Simulation summary

Sr2RhF7 (P21/c) by DFT-r2SCAN (remark: without LO-TO splitting) → highest zone-center phonon 556 cm-1